Computed values

compound & symmetry & case & functional & remark & result \\
\hline
ZnAlPS(112̄0) surface & R3m & - & r2SCAN+rVV10 & - & surface IP 6.08 eV \\
HfSnPtSe₆ & - & lead replacing tin in a sheet, on 1 of 4 sublattice sites & DFT-PBEsol & - & IP 5.71 eV \\
lanthanum yttrium oxide(0 1 1) surface & Ibca & terminated by LaO over O, from the bulk band edges & DFT-r2SCAN & - & surface IP 4.60 eV \\
scheelite-type rubidium perrhenate(1 1 2) surface & - & terminated by O over O and O, from the bulk band edges & DFT-r2SCAN & - & surface IP 7.96 eV \\
InSbSe₃ & P3m1 & 2D sheet, 1 ML & HSE06+D3 & doubtful & surface IP 5.57 eV \\
BaSi(PO₄)₂(1 0 0) surface & C2/m & terminated by O over O, from the bulk band edges & DFT-r2SCAN & - & surface IP 9.23 eV \\
ZnAl₂SeS₃(0 0 1) surface & P1 & terminated by a half layer of Al over Se, from the bulk band edges & DFT-HSE06 & - & surface IP 7.25 eV \\
BaSrLaBiO₆(0 1 0) surface & P1̄ & terminated by O over O and Sr, from the bulk band edges & DFT-r2SCAN & - & surface IP 5.99 eV \\
K₃GdAs₂S₈(1 1 0) surface & C2/c & terminated by K over As, from the bulk band edges & DFT-HSE06 & - & surface IP 6.17 eV \\
BaSbF5 & Pbcm & (100) surface, ending in 2 F over Sb, from the bulk band edges & DFT-r2SCAN & - & surface IP 7.36 eV \\
rock-salt CaO & Fm-3m & (411) surface & r2SCAN+rVV10 & - & surface IP 3.91 eV \\
Y₂TiVO₆(1 1 1) surface & P2₁/c & terminated by 3 O over O, from the bulk band edges & r2SCAN+U & - & surface IP 3.92 eV \\